Simulation summary

With r2SCAN with HSE06 band edges, we obtain for the point defect H_{i} in cesium fluoborate (CsBF4) (Pnma) (in the growth that favours it most) a formation energy with Fermi level in mid gap of 1.73 eV.
Calculations on iron trigallide (FeGa3) (P42/mnm) with DFT-r2SCAN yield a mean Bader charge (Fe) of -0.48 e and a mean Bader charge (Ga) of 0.16 e.
Calculations on Ho5Pd2In4 (Pbam) with DFT-r2SCAN yield an elastic constant (C11) of 119 GPa, an elastic constant (C12) of 47.7 GPa, an elastic constant (C13) of 57.9 GPa, an elastic constant (C22) of 138 GPa, an elastic constant (C23) of 56.6 GPa and an elastic constant (C33) of 99.0 GPa.
Calculations on ilmenite-type potassium metaantimonate (at 600 K) with DFT-r2SCAN yield a frequency below which heat is carried (50%) of 66 cm-1 and a frequency below which heat is carried (90%) of 246 cm-1.
Calculations on Sc2Pd2Ga (C2/c) with DFT-r2SCAN yield a colour CIELAB (L*) of 76, a colour CIELAB (a*) of 4, a colour CIELAB (b*) of 10 and a colour CIELAB (C*) of 11.
Calculations on BaSrZr2O6 (Amm2) (+1% biaxial strain in the (100) plane) with DFT-PBEsol yield a lattice constant a of 8.264 Å, a lattice constant b of 5.936 Å, a lattice constant c of 5.953 Å, a density of 5.724 g/cm³, a mean distance to the nearest neighbour of 2.201 Å and a shortest distance from Ba to its first shell of neighbours of 2.869 Å.
Calculations on Mg7FeSi4O16 (P-1) with r2SCAN+U yield an electron density of states mass of 5.9 m_e, an effective density of conduction states at 300 K of 3.6e+20 per cm³, a distance to the next conduction band of its spin of 0.25 eV, a distance to the conduction bottom of the other spin of 0.25 eV, a hole density of states mass of 13 m_e and an effective density of valence states at 300 K of 1.1e+21 per cm³.
Calculations on Fe3TeO8 (P2) with r2SCAN+U shifted to the HSE06 gap yield a refractive index at long wavelengths of 2.71, an electronic permittivity of 7.33, a refractive index at 589 nm of 2.17, a birefringence at long wavelengths of 0.436, a birefringence at 589 nm of 0.868 and an onset of direct absorption at 1 per μm of 1.27 eV.
With r2SCAN+rVV10, we obtain for KLaO2 (0001) (R-3m) covered by Ag (111) (Fm-3m) a shortest distance across of 3.44 Å and an interface dipole of 2.82 eV.
With DFT-r2SCAN, we obtain for Li3CuZr2S6 (C2/m) a hole mass (at 14° from the normal to the bc plane) of 0.74 m_e, a hole mass (along b) of 0.77 m_e and a hole mass (at 14° from c) of 1.5 m_e.
Calculations on LaCo (R-3m) with r2SCAN+rVV10 yield an absorption of a small sphere in water (400 to 700 nm) of 14 μm²/μm³ and an absorption of a small sphere in water (700 to 1350 nm) of 4.7 μm²/μm³.
With r2SCAN+rVV10, we obtain for La2Ga2Te (R-3m) a plasma frequency of 2.14 eV, a rms Fermi velocity of 4.30 ×10⁵ m/s, a resistivity times mean free path of 49.8 ×10⁻¹⁶ Ω m², a lowest plasma frequency of 2.05 eV, a highest plasma frequency of 2.33 eV and a resistivity times mean free path along best axis of 42.7 ×10⁻¹⁶ Ω m².
With DFT-r2SCAN, we obtain for SrCo3Si2 (P6/mmm) a states at the Fermi level per eV per atom of its element (Sr 4d) of 0.22, a states at the Fermi level per eV per atom of its element (Co 3d) of 0.59 and a states at the Fermi level per eV per atom of its element (Si 3p) of 0.20.
With r2SCAN+rVV10 shifted to the HSE06 gap, we obtain for MnAl2Te4 (I-4) a refractive index at 589 nm (across c) of 2.84 and a refractive index at 589 nm (along c) of 2.83.
With DFT-r2SCAN, we obtain for Pt3AlSi5 (C2/c) a states at the Fermi level per eV per atom of its element (Pt 5d) of 0.060, a states at the Fermi level per eV per atom of its element (Al 3p) of 0.10 and a states at the Fermi level per eV per atom of its element (Si 3p) of 0.13.
With DFT-r2SCAN, we obtain for β-strontium imide a rms displacement along one axis at 298 K (Sr) of 0.097 Å, a rms displacement along one axis at 298 K (N) of 0.113 Å and a rms displacement along one axis at 298 K (H) of 0.183 Å.